- SrAg6In6 (Immm): r²SCAN bare Drude plasma energy 4.92 eV, minimum unscreened ħω_p over polarizations 4.43 eV, lowest bulk plasmon energy 9.77 eV, −ε1/ε2 at 633 nm 0.88, solar absorptance of an opaque sample 26 %, visible transmittance T_vis at a film thickness of 10 nm 20 %